Simulation summary

double perovskite MoLa2LiO6
functional: r2SCAN
density: 6.32 g/cc
energy above the lowest-energy combination of other phases: 19 meV atom⁻¹
energy of cohesion: 6.22 eV per atom

Ir2RuMn3Si3 (Amm2)
functional: r2SCAN
density: 9.75 g/cc
energy above the lowest-energy combination of other phases: 32 meV atom⁻¹
energy of cohesion: 5.54 eV per atom
density of states at the Fermi energy: 0.29 per eV per atom